formula; symmetry; functional; result
Tl2Sr3O6; Pbam; DFT (r2SCAN); "Bader partial charge averaged over Tl sites 1.43 e; Bader partial charge averaged over Sr sites 1.59 e; Bader partial charge averaged over O sites -1.27 e"
C16H8N4; P21/c; r²SCAN+rVV10; "Bader partial charge averaged over C sites 0.27 e; Bader partial charge averaged over H sites 0.08 e; Bader partial charge averaged over N sites -1.24 e"
Ca5Si2Bi2; Cmce; r²SCAN+rVV10; "Bader partial charge averaged over Ca sites 1.37 e; Bader partial charge averaged over Si sites -1.59 e; Bader partial charge averaged over Bi sites -1.82 e"
La5Ru3Ga2; I2_13; DFT (r2SCAN); "Bader partial charge averaged over La sites 1.10 e; Bader partial charge averaged over Ru sites -1.53 e; Bader partial charge averaged over Ga sites -0.47 e"
Mn12O5F19; P1; r²SCAN+U; "Bader partial charge averaged over Mn sites 1.77 e; Bader partial charge averaged over O sites -1.18 e; Bader partial charge averaged over F sites -0.81 e"
La6Al2O; Fm-3m; DFT (r2SCAN); "Bader partial charge averaged over La sites 0.88 e; Bader partial charge averaged over Al sites -1.71 e; Bader partial charge averaged over O sites -1.46 e"
TaVMo2; P4/mmm; DFT (r2SCAN); "Bader partial charge averaged over Ta sites 0.51 e; Bader partial charge averaged over V sites 0.67 e; Bader partial charge averaged over Mo sites -0.59 e"
Pd12Pt3Zn; P4/mmm; DFT (r2SCAN); "Bader partial charge averaged over Pd sites 0.01 e; Bader partial charge averaged over Pt sites -0.22 e; Bader partial charge averaged over Zn sites 0.58 e"